Simulation summary

When Hf<sub>2</sub>ZrSnN (#63) is calculated with DFT-r2SCAN, the Im ε<sub>inter</sub> at ħω = 3 eV is 13 and the Im ε<sub>inter</sub> at ħω = 5 eV is 8.4.

We ran DFT-r2SCAN on MgZrRh<sub>2</sub> (#225) and found that its Im ε<sub>inter</sub> at ħω = 3 eV is 11 and its Im ε<sub>inter</sub> at ħω = 5 eV is 12.

We ran DFT-r2SCAN on LaAu<sub>3</sub>Al<sub>2</sub> (#65) and found that its Im ε<sub>inter</sub> at ħω = 0.5 eV is 35, its Im ε<sub>inter</sub> at ħω = 0.75 eV is 28, its Im ε<sub>inter</sub> at ħω = 1 eV is 19, its Im ε<sub>inter</sub> at ħω = 1.25 eV is 22, its Im ε<sub>inter</sub> at ħω = 1.5 eV is 20 and its Im ε<sub>inter</sub> at ħω = 2 eV is 17.

We ran DFT-r2SCAN on Sc<sub>6</sub>Si<sub>2</sub>Se<sub>3</sub>S (#12) and found that its Im ε<sub>inter</sub> at ħω = 0.5 eV is 8.0, its Im ε<sub>inter</sub> at ħω = 0.75 eV is 5.7, its Im ε<sub>inter</sub> at ħω = 1 eV is 6.4, its Im ε<sub>inter</sub> at ħω = 1.25 eV is 9.4, its Im ε<sub>inter</sub> at ħω = 1.5 eV is 11 and its Im ε<sub>inter</sub> at ħω = 2 eV is 12.

When In<sub>3</sub>SnBi<sub>2</sub> (#15) is calculated with r2SCAN+rVV10, the Im ε<sub>inter</sub> at ħω = 0.5 eV is 157, the Im ε<sub>inter</sub> at ħω = 0.75 eV is 100, the Im ε<sub>inter</sub> at ħω = 1 eV is 73, the Im ε<sub>inter</sub> at ħω = 1.25 eV is 59, the Im ε<sub>inter</sub> at ħω = 1.5 eV is 49 and the Im ε<sub>inter</sub> at ħω = 2 eV is 32.

We ran DFT-r2SCAN on Ca<sub>2</sub>Cu<sub>5</sub>Zn<sub>12</sub> (#166) and found that its Im ε<sub>inter</sub> at ħω = 0.5 eV is 161, its Im ε<sub>inter</sub> at ħω = 0.75 eV is 97, its Im ε<sub>inter</sub> at ħω = 1 eV is 63, its Im ε<sub>inter</sub> at ħω = 1.25 eV is 38, its Im ε<sub>inter</sub> at ħω = 1.5 eV is 24 and its Im ε<sub>inter</sub> at ħω = 2 eV is 11.

We ran DFT-r2SCAN on SrPdSn<sub>2</sub>Ge (#107) and found that its Im ε<sub>inter</sub> at ħω = 0.5 eV is 72, its Im ε<sub>inter</sub> at ħω = 0.75 eV is 48, its Im ε<sub>inter</sub> at ħω = 1 eV is 35, its Im ε<sub>inter</sub> at ħω = 1.25 eV is 17, its Im ε<sub>inter</sub> at ħω = 1.5 eV is 15 and its Im ε<sub>inter</sub> at ħω = 2 eV is 23.

We ran DFT-r2SCAN on Ba<sub>2</sub>CaPt<sub>2</sub> (#127) and found that its Im ε<sub>inter</sub> at ħω = 0.5 eV is 34, its Im ε<sub>inter</sub> at ħω = 0.75 eV is 26, its Im ε<sub>inter</sub> at ħω = 1 eV is 19, its Im ε<sub>inter</sub> at ħω = 1.25 eV is 15, its Im ε<sub>inter</sub> at ħω = 1.5 eV is 12 and its Im ε<sub>inter</sub> at ħω = 2 eV is 9.0.

We ran DFT-r2SCAN on PtCu<sub>4</sub>Zn<sub>5</sub> (#123) and found that its Im ε<sub>inter</sub> at ħω = 3 eV is 10 and its Im ε<sub>inter</sub> at ħω = 5 eV is 6.1.

We ran DFT-r2SCAN on Pd<sub>3</sub>PtCu<sub>12</sub> (#123) and found that its Im ε<sub>inter</sub> at ħω = 3 eV is 10 and its Im ε<sub>inter</sub> at ħω = 5 eV is 5.2.

When La<sub>2</sub>Ag<sub>3</sub>Au<sub>2</sub> (#12) is calculated with DFT-r2SCAN, the Im ε<sub>inter</sub> at ħω = 0.5 eV is 68, the Im ε<sub>inter</sub> at ħω = 0.75 eV is 41, the Im ε<sub>inter</sub> at ħω = 1 eV is 30, the Im ε<sub>inter</sub> at ħω = 1.25 eV is 21, the Im ε<sub>inter</sub> at ħω = 1.5 eV is 20 and the Im ε<sub>inter</sub> at ħω = 2 eV is 13.

We ran DFT-r2SCAN on Ni<sub>4</sub>AlSi (#12) and found that its Im ε<sub>inter</sub> at ħω = 3 eV is 8.0 and its Im ε<sub>inter</sub> at ħω = 5 eV is 7.2.